First-principles data

LaLuIr4 intermetallic [F-43m, no. 216] | r2SCAN, from the Fermi surface | mean plasma frequency: 2.20 eV
Sc2Zr intermetallic [Cmcm, no. 63] | r2SCAN, from the Fermi surface | mean plasma frequency: 2.81 eV
MoRe2Al6 intermetallic [C222, no. 21] | r2SCAN, from the Fermi surface | mean plasma frequency: 2.50 eV
Th5BS4 [I4/m, no. 87] | r2SCAN, from the Fermi surface | mean plasma frequency: 4.14 eV
ZrCoGe2 [Cmcm] | r2SCAN+rVV10, from the Fermi surface | mean plasma frequency: 3.99 eV
ordered Hf0.75Zr0.25N [Pm-3m, no. 221] | r2SCAN, from the Fermi surface | mean plasma frequency: 9.03 eV
LuCo intermetallic [Pm-3m, no. 221] | r2SCAN, from the Fermi surface | mean plasma frequency: 3.66 eV
calcium hafnium tantalum oxide (Ca2HfTaO6) [P21/c, no. 14] | r2SCAN, from the Fermi surface | mean plasma frequency: 0.98 eV
AlGe2S4 [Fd-3m, no. 227] | r2SCAN+rVV10, from the Fermi surface | mean plasma frequency: 2.57 eV
lithium strontium tantalum oxide (Li3SrTa4O12) [Im-3, no. 204] | r2SCAN+rVV10, from the Fermi surface | mean plasma frequency: 2.74 eV